formula & symmetry & theory & magnetic polarization J [T] & spin polarisation at the Fermi level [%] \\
\hline
VFePt3 & C2/c & DFT (r2SCAN) & 0.38 & -22 \\